Simulation summary

| crystal | space group | lab value | functional | result |
|---|---|---|---|---|
| Bi1 Mn2 Y5 | I4/mcm, no. 140 | - | r2SCAN | convex hull distance ΔE_hull 67 meV/atom; cohesive energy (E_coh) 3.95 eV atom⁻¹; density of states at the Fermi level 0.80 per eV per atom; bare Sommerfeld coefficient 15.20 mJ/(mol K²); mass density 5.84 g cm⁻³; SOC-corrected formation energy -0.273 eV atom⁻¹ |
| Sr2Au2Sn3 | Cmcm | - | r2SCAN | convex hull distance ΔE_hull 76 meV/atom; cohesive energy (E_coh) 3.51 eV atom⁻¹; density of states at the Fermi level 0.34 per eV per atom; bare Sommerfeld coefficient 5.67 mJ/(mol K²); mass density 8.07 g cm⁻³; SOC-corrected formation energy -0.625 eV atom⁻¹ |
| Ba2 In1 Sn8 | P-1, no. 2 | - | r2SCAN | convex hull distance ΔE_hull 97 meV/atom; cohesive energy (E_coh) 3.25 eV atom⁻¹; density of states at the Fermi level 0.34 per eV per atom; bare Sommerfeld coefficient 8.8 mJ/(mol K²); mass density 6.34 g cm⁻³; SOC-corrected formation energy -0.294 eV atom⁻¹ |
| Nb6 Ni6 Ta1 | R-3m, no. 166 | - | r2SCAN | convex hull distance ΔE_hull 0.0 meV/atom; cohesive energy (E_coh) 5.95 eV atom⁻¹; density of states at the Fermi level 0.89 per eV per atom; bare Sommerfeld coefficient 27.3 mJ/(mol K²); mass density 9.73 g cm⁻³; SOC-corrected formation energy -0.226 eV atom⁻¹ |
| Ta5 W11 | Pm, no. 6 | - | r2SCAN | convex hull distance ΔE_hull 26 meV/atom; cohesive energy (E_coh) 8.05 eV atom⁻¹; density of states at the Fermi level 0.37 per eV per atom; bare Sommerfeld coefficient 14.1 mJ/(mol K²); mass density 18.5 g cm⁻³; SOC-corrected formation energy -0.086 eV atom⁻¹ |
| Cs1 H6 N2 Se1 | Cmcm, no. 63 | - | r²SCAN+rVV10 | convex hull distance ΔE_hull 20 meV/atom; cohesive energy (E_coh) 3.22 eV atom⁻¹; density of states at the Fermi level 0.02 per eV per atom; bare Sommerfeld coefficient 0.5 mJ/(mol K²); mass density 3.29 g cm⁻³ |
| B6 Ta2 Ti3 | Cmmm, no. 65 | - | r2SCAN | convex hull distance ΔE_hull 2 meV/atom; cohesive energy (E_coh) 7.07 eV atom⁻¹; density of states at the Fermi level 0.28 per eV per atom; bare Sommerfeld coefficient 7.3 mJ/(mol K²); mass density 8.41 g cm⁻³; SOC-corrected formation energy -0.965 eV atom⁻¹ |
| In1 O1 Y3 | C2/c, no. 15 | - | r2SCAN | convex hull distance ΔE_hull 70 meV/atom; cohesive energy (E_coh) 5.04 eV atom⁻¹; density of states at the Fermi level 0.39 per eV per atom; bare Sommerfeld coefficient 4.60 mJ/(mol K²); mass density 5.49 g cm⁻³ |
| Mg3 Pd1 Y3 Zn2 | P-62m, no. 189 | - | r2SCAN | convex hull distance ΔE_hull 13 meV/atom; cohesive energy (E_coh) 3.15 eV atom⁻¹; density of states at the Fermi level 1.03 per eV per atom; bare Sommerfeld coefficient 21.78 mJ/(mol K²); mass density 4.74 g cm⁻³ |
| O13 V6 | Fmmm, no. 69 | O13 V6 (monoclinic, C2/m): density 3.9 g/cm³ | r²SCAN+U | convex hull distance ΔE_hull 14 meV/atom; density of states at the Fermi level 0.15 per eV per atom; bare Sommerfeld coefficient 6.8 mJ/(mol K²); mass density 3.95 g cm⁻³ |
| Mo1 Ta4 V1 | P4/mmm, no. 123 | - | r2SCAN | convex hull distance ΔE_hull 41 meV/atom; cohesive energy (E_coh) 7.10 eV atom⁻¹; density of states at the Fermi level 1.02 per eV per atom; bare Sommerfeld coefficient 14.46 mJ/(mol K²); mass density 14.22 g cm⁻³; SOC-corrected formation energy -0.083 eV atom⁻¹ |
| Ca3 In2 Sn4 | C2/m, no. 12 | - | r2SCAN | convex hull distance ΔE_hull 70 meV/atom; cohesive energy (E_coh) 3.17 eV atom⁻¹; density of states at the Fermi level 0.18 per eV per atom; bare Sommerfeld coefficient 3.78 mJ/(mol K²); mass density 5.22 g cm⁻³; SOC-corrected formation energy -0.496 eV atom⁻¹ |
| Ag2 Se1 Te2 | C2/m, no. 12 | - | r²SCAN+rVV10 | convex hull distance ΔE_hull 70 meV/atom; cohesive energy (E_coh) 2.81 eV atom⁻¹; density of states at the Fermi level 0.48 per eV per atom; bare Sommerfeld coefficient 5.70 mJ/(mol K²); mass density 7.07 g cm⁻³; SOC-corrected formation energy -0.007 eV atom⁻¹ |
| Mn10 N8 Zn1 | C2/m, no. 12 | - | r2SCAN | convex hull distance ΔE_hull 75 meV/atom; cohesive energy (E_coh) 4.27 eV atom⁻¹; density of states at the Fermi level 0.35 per eV per atom; bare Sommerfeld coefficient 15.4 mJ/(mol K²); mass density 6.17 g cm⁻³ |
| Y6CSe5 | C2/m | - | r2SCAN | convex hull distance ΔE_hull 0.0 meV/atom; cohesive energy (E_coh) 5.60 eV atom⁻¹; density of states at the Fermi level 0.40 per eV per atom; bare Sommerfeld coefficient 11.4 mJ/(mol K²); mass density 5.70 g cm⁻³ |
| N1 Si1 Ti2 | P63/mmc, no. 194 | - | r2SCAN | convex hull distance ΔE_hull 59 meV/atom; cohesive energy (E_coh) 6.02 eV atom⁻¹; density of states at the Fermi level 0.32 per eV per atom; bare Sommerfeld coefficient 3.04 mJ/(mol K²); mass density 4.68 g cm⁻³ |
| Au1 Ru2 Sc8 | Imm2, no. 44 | - | r2SCAN | convex hull distance ΔE_hull 23 meV/atom; cohesive energy (E_coh) 4.84 eV atom⁻¹; density of states at the Fermi level 0.71 per eV per atom; bare Sommerfeld coefficient 18.5 mJ/(mol K²); mass density 5.58 g cm⁻³; SOC-corrected formation energy -0.467 eV atom⁻¹ |
| Hf2 Sb1 Zr1 | Cmcm, no. 63 | - | r2SCAN | convex hull distance ΔE_hull 8 meV/atom; cohesive energy (E_coh) 5.73 eV atom⁻¹; density of states at the Fermi level 0.78 per eV per atom; bare Sommerfeld coefficient 7.36 mJ/(mol K²); mass density 10.5 g cm⁻³; SOC-corrected formation energy -0.490 eV atom⁻¹ |
| Heusler YCu2In | - | - | r2SCAN | convex hull distance ΔE_hull 42 meV/atom; cohesive energy (E_coh) 3.94 eV atom⁻¹; density of states at the Fermi level 0.33 per eV per atom; bare Sommerfeld coefficient 3.12 mJ/(mol K²); mass density 7.66 g cm⁻³ |
| Li1 Sn1 Y1 | Pnma, no. 62 | - | r2SCAN | convex hull distance ΔE_hull 0.0 meV/atom; cohesive energy (E_coh) 3.76 eV atom⁻¹; density of states at the Fermi level 0.17 per eV per atom; bare Sommerfeld coefficient 1.20 mJ/(mol K²); mass density 5.11 g cm⁻³; SOC-corrected formation energy -0.774 eV atom⁻¹ |
| Ga4 La3 | Immm, no. 71 | - | r2SCAN | convex hull distance ΔE_hull 1 meV/atom; cohesive energy (E_coh) 4.05 eV atom⁻¹; density of states at the Fermi level 0.51 per eV per atom; bare Sommerfeld coefficient 8.47 mJ/(mol K²); mass density 6.27 g cm⁻³ |
| Ir1 Mg1 Y1 | Pnma, no. 62 | - | r2SCAN | convex hull distance ΔE_hull 0.0 meV/atom; cohesive energy (E_coh) 5.03 eV atom⁻¹; density of states at the Fermi level 0.42 per eV per atom; bare Sommerfeld coefficient 2.94 mJ/(mol K²); mass density 8.27 g cm⁻³; SOC-corrected formation energy -0.690 eV atom⁻¹ |
| Mn2Cu2Al3 | Cmmm | - | r2SCAN | convex hull distance ΔE_hull 53 meV/atom; cohesive energy (E_coh) 3.81 eV atom⁻¹; density of states at the Fermi level 0.34 per eV per atom; bare Sommerfeld coefficient 5.67 mJ/(mol K²); mass density 5.58 g cm⁻³ |
| Mg3 Ni6 Si2 | Im-3m, no. 229 | - | r2SCAN | convex hull distance ΔE_hull 63 meV/atom; cohesive energy (E_coh) 4.24 eV atom⁻¹; density of states at the Fermi level 0.46 per eV per atom; bare Sommerfeld coefficient 11.9 mJ/(mol K²); mass density 5.45 g cm⁻³ |